First-principles data

## monoclinic indium(II) selenide
PET-OMAD-S+D3(BJ) (machine-learned potential) results
unit cell volume (8 atoms): 190.1 Å³
volume per atom: 23.77 Å³

## LaTmP2S2 (Pnma, no. 62)
r2SCAN+rVV10 results
unit cell volume (24 atoms): 505.0 Å³

## Dy3FeGe2 (Pnma, no. 62)
DFT-PBE results
unit cell volume (Z = 4): 535.0 Å³
volume per atom: 22.29 Å³

## Nd2CuRuO6 (P21/c)
DFT-r2SCAN results
unit cell volume: 244.8 Å³
number of formula units Z: 2

## B2 ZnAu
DFT-r2SCAN results
unit cell volume (2 atoms): 31.27 Å³

## Rb3NaCe3S8 (R-3m, no. 166)
r2SCAN+rVV10 results
unit cell volume (hexagonal axes, 45 atoms): 1323 Å³

## NiTaO3 (P-1, no. 2)
r2SCAN+U results
unit cell volume: 109.5 Å³
number of formula units Z: 2

## Pb3GeTe8 (P422, no. 89)
PET-MAD-S 1.6 (machine-learned potential) results
unit cell volume: 387.6 Å³
number of atoms in the cell: 12

## ordered In0.4Al0.6As (R3m, no. 160)
DFT (LDA) results
unit cell volume (hexagonal axes): 729.3 Å³
number of atoms in the cell: 30

## ZrSn3S7Se (P3m1)
PET-MAD-S 1.6+D3(BJ) (machine-learned potential) results
unit cell volume: 278.8 Å³
number of atoms in the cell: 12

## Sc2SnSb (R-3m, no. 166)
DFT-PBEsol results
unit cell volume (hexagonal axes, Z = 3): 293.3 Å³

## HfTa2W8 (C2/m)
DFT-PBEsol results
unit cell volume (Z = 2): 358.7 Å³

## AgIBr4 (C2/c, no. 15)
DFT-HSE06 results
unit cell volume: 968.4 Å³
number of formula units Z: 4

## MgLu2Al (Fm-3m, no. 225)
r2SCAN+rVV10 results
unit cell volume (16 atoms): 365.4 Å³

## BiVO3 (P21/c, no. 14)
r2SCAN+U results
unit cell volume (Z = 4): 240.2 Å³

## SnGeO4 (C2/m, no. 12)
rigid-ion Morse (force field) results
unit cell volume: 524.3 Å³
number of formula units Z: 4